DFT results

[r2SCAN meta-GGA] lithium ruthenate (C2/m): formation energy from the elements = -1.72 eV per atom
[r²SCAN+rVV10, from the Fermi surface] KAu5 (P6/mmm): ⟨ωp⟩ = 5.64 eV
[DFT (PBEsol)] Al3N2P (P3m1): stiffness matrix element C33 = 314.1 GPa, stiffness matrix element C44 = 47.64 GPa, c-axis Drude plasma frequency = 2.438 eV, orientationally averaged ρλ figure of merit = 32.82 10⁻¹⁶ Ω m², product of resistivity and electron mean free path in the ab plane = 27.70 10⁻¹⁶ Ω m², Poisson's ratio from the Hill-averaged bulk and shear moduli = 0.302
[linear response in PBEsol] LiSn3Se4 (Pm-3m): electron-phonon coupling constant λ = 0.79
[r²SCAN+rVV10] NaFeSe2 (C2/c): formation energy from the elements = -0.76 eV per atom
[r2SCAN meta-GGA] Mn2SiP3 (Imm2): maximum atomic magnetic moment μ_max = 3.70 Bohr magnetons, volume magnetization μ0M = 0.00 T, abs((N_↑ − N_↓)/(N_↑ + N_↓)) at EF = 0.0 %, ferromagnetic stabilization energy relative to the lowest competing magnetic order = -111.4 meV per magnetic atom
[linear response in PBEsol] ScNb2As (Cmcm): electron-phonon coupling constant λ = 0.33
[r²SCAN+rVV10] LiAsF6·3H2O (P6_3mc): formation energy from the elements = -1.81 eV per atom